[HSE06 with spin-orbit coupling] PbSnTe2 (R-3m): HSE06+SOC band gap = 0.07 eV, signed inversion gap at the HSE06 level (positive if normal, negative if inverted) = 0.07 eV, topological gap (HSE06) = 0.00 eV
[HSE06 with spin-orbit coupling] BSc3Sn (Pm-3m, no. 221): HSE06+SOC band gap = 0.00 eV
[HSE06 with spin-orbit coupling] PbBiO (P21/m): HSE06+SOC band gap = 0.23 eV, topological gap (HSE06) = 0.23 eV
[HSE06 with spin-orbit coupling] BiCdSe (R-3m, no. 166): HSE06+SOC band gap = 0.28 eV, topological gap (HSE06) = 0.00 eV
[HSE06 with spin-orbit coupling] BiPoBr (P-3m1): HSE06+SOC band gap = 0.00 eV, topological gap (HSE06) = 0.00 eV
[HSE06 with spin-orbit coupling] BaH3Tl (Pm-3m, no. 221): HSE06+SOC band gap = 0.00 eV, topological gap (HSE06) = 0.00 eV
[HSE06 with spin-orbit coupling] Na2SbTl (Fm-3m, no. 225): HSE06+SOC band gap = 0.35 eV, signed inversion gap at the HSE06 level (positive if normal, negative if inverted) = 0.39 eV, topological gap (HSE06) = 0.00 eV